MnNiGa4 [P4/mmm] / WC / N(E) within ~0.2 eV of E_F: 0.499 states/eV per atom / spin polarization around the Fermi energy: -18.96 % / maximum spin magnetic moment on a single atom: 2.564 μ_B
Si3C [C2/m] / GFN1-xTB (tight binding) / N(E) within ~0.2 eV of E_F: 0.325 states/eV per atom
TiMoS₄ [P6̄m2], +1% biaxial strain in the (0001) plane / rev-vdW-DF2 / N(E) within ~0.2 eV of E_F: 0.317 states/eV per atom / E_strained − E_unstrained: 2.407 meV atom⁻¹ / direction-averaged in-plane stress σ_ip (positive for tension): 2.288 GPa
TiTaRuAl₃ [Amm2] / hybrid DFT (HSE06) / N(E) within ~0.2 eV of E_F: 0.462 states/eV per atom
GeTe₃ [P4/mmm] / AM05 (remark: doubtful: the k-mesh, or the interpolation on it, may be too coarse) / N(E) within ~0.2 eV of E_F: 0.382 states/eV per atom / mean Fermi speed: 11.66 10⁵ m/s
CrPtGa [P3m1] / DFT (PBEsol) (remark: doubtful) / N(E) within ~0.2 eV of E_F: 0.629 states/eV per atom / spin polarization around the Fermi energy: -10.43 % / maximum spin magnetic moment on a single atom: 2.740 μ_B
AgAl3 [Cmcm] / hybrid DFT (HSE06) / N(E) within ~0.2 eV of E_F: 0.315 states/eV per atom
Ca₂HfZrSbP₃ [Pm], +1% biaxial strain in the (001) plane / r²SCAN+SOC / N(E) within ~0.2 eV of E_F: 0.135 states/eV per atom